- C15b CaMgNi4: OFR2 cell volume (Z = 4) 329.3 Å³
- BaMgC2O6 (space group R-3): r2SCAN+D4 cell volume (hexagonal axes) 361.6 Å³, number of formula units Z 3
- Al5 Cu1 Y1 (space group P4/mmm, no. 123): MACE-MPA-0 (machine-learned potential) cell volume 125.7 Å³, number of formula units Z 1
- Al2 Fe1 (space group Fmmm, no. 69): PBEsol cell volume (Z = 8) 352.2 Å³, volume per atom 14.67 Å³
- As1 Ni2 P1 (space group P-6m2, no. 187): PET-OMAD-S (machine-learned potential) cell volume 52.16 Å³, number of formula units Z 1
- EuCo6Ni6B6 (space group R-3m): r2SCAN cell volume (hexagonal axes, 57 atoms) 563.2 Å³, volume per atom 9.880 Å³
- GeSi5 (space group P2/m): GFN1-xTB (tight binding) cell volume 268.1 Å³, number of atoms in the cell 12
- O9 Ru1 Sr3 Ti2 (space group P4/mmm, no. 123): r2SCAN cell volume (Z = 1) 180.0 Å³
- Hf8 In1 (space group I4/mmm, no. 139): MACE-MPA-0 (machine-learned potential) cell volume (Z = 2) 398.6 Å³
- BaMgAg2Si (space group I-4m2): N12 cell volume 228.6 Å³, number of formula units Z 2
- Ge2H7Cl3 (space group P1): r2SCAN+D4 cell volume 220.0 Å³, number of atoms in the cell 12
- Cu7Au5 (space group C2/m): r2SCAN-L cell volume 346.3 Å³, number of atoms in the cell 24
- Al1 Fe3 Na4 O8 (space group P1, no. 1): r2SCAN+U cell volume (Z = 1) 212.3 Å³, volume per atom 13.27 Å³
- CaMgGe (space group F-43m): SevenNet-l3i5 (machine-learned potential) cell volume (12 atoms) 314.4 Å³
- YSc2In3Se6 (space group P63/mcm): r2SCAN+rVV10 cell volume (24 atoms) 621.1 Å³, volume per atom 25.88 Å³
- B1 C1 Rh6 Sm2 (space group Fm-3m, no. 225): PBEsol cell volume (40 atoms) 578.1 Å³
- Hf8 Se32 Ta1 Te7 (space group C2/m, no. 12): vdW-DF-cx cell volume 2460 Å³, number of formula units Z 2, volume per atom 25.62 Å³
- ordered In0.75Ga0.25P (space group Amm2, no. 38): r2SCAN+D3(BJ)-ATM cell volume 405.6 Å³, number of atoms in the cell 16, volume per atom 25.35 Å³
- Co2 Ir1 Ta1 (space group Amm2, no. 38): MACE-MPA-0 (machine-learned potential) cell volume (Z = 4) 212.5 Å³
- Ti2ZrS4Se2 (space group P3m1): LDA cell volume 174.0 Å³, number of formula units Z 1
- Sb2 Se1 Te2 (space group R3m, no. 160): LDA cell volume (hexagonal axes, 15 atoms) 444.0 Å³
- LuAuSn (space group F-43m): WC cell volume 283.2 Å³, number of atoms in the cell 12
- Cu1 Ge1 P2 (space group I-42d, no. 122): PET-OMat-S (machine-learned potential) cell volume 305.4 Å³, number of atoms in the cell 16
- lead(II) selenate (PbSeO4) (space group Pmn2_1, no. 31): r2SCAN cell volume (12 atoms) 194.8 Å³, volume per atom 16.23 Å³